We ran HSE06 hybrid DFT on BaAgBiSe3 (P21/m) and found that its unit cell volume is 350.7 Å³ and its number of atoms in the cell is 12. When NaAg3ZrSe2S2 (Cmm2) is calculated with MACE-MPA-0 (machine-learned potential), the cell volume V (Z = 2) is 490.2 Å³ and the volume per atom is 27.24 Å³. We ran r2SCAN+U on Mn3Cr3O8 (C2/m) and found that its cell volume V (Z = 2) is 304.1 Å³. We ran r2SCAN meta-GGA on NbIrCoCu (F-43m) and found that its unit-cell volume is 217.0 Å³ and its number of formula units Z is 4. We ran r2SCAN meta-GGA on VFeCo4Ga2 (P4/mmm) and found that its conventional cell volume (Z = 1) is 93.44 Å³. We ran DFT (PBEsol) on SnSi7 (Pmm2) and found that its unit cell volume is 172.5 Å³ and its number of formula units Z is 1. We ran DFT (PBE) on Li2AlB2 (P-6m2) and found that its unit cell volume (5 atoms) is 62.05 Å³ and its volume per atom is 12.41 Å³. We ran DFT (PBEsol) on Ca3ZnPS2Cl (Immm) and found that its unit cell volume is 346.3 Å³ and its number of atoms in the cell is 16.